At the r²SCAN+U shifted to the HSE06 gap level, V5La4Si4O22 (space group P-1) shows a computed onset above band gap of 0.05 eV, an onset of direct absorption at 10 per μm of 1.36 eV, a direct absorption at 589 nm of 11 per μm and an efficiency of an ideal solar cell 0.5 μm thick by direct absorption of 31.3 %.

According to r²SCAN shifted to the HSE06 gap, RhSrF6 (space group R-3) has a computed onset above band gap of 0.03 eV, an onset of direct absorption at 10 per μm of 2.42 eV, a direct absorption at 589 nm of 0.00 per μm and an efficiency of an ideal solar cell 0.5 μm thick by direct absorption of 7.3 %.

According to r²SCAN+rVV10 shifted to the HSE06 gap, Pb4RaSe5 (space group Immm) has a computed onset above band gap of 0.12 eV, an onset of direct absorption at 10 per μm of 2.18 eV, a direct absorption at 589 nm of 9.1 per μm and an efficiency of an ideal solar cell 0.5 μm thick by direct absorption of 27.8 %.

At the r²SCAN shifted to the HSE06 gap level, ZnAgRb2F6 (space group I4/mmm) shows a computed onset above band gap of 0.18 eV, an onset of direct absorption at 10 per μm of 2.39 eV, a direct absorption at 589 nm of 0.00 per μm and an efficiency of an ideal solar cell 0.5 μm thick by direct absorption of 14.3 %.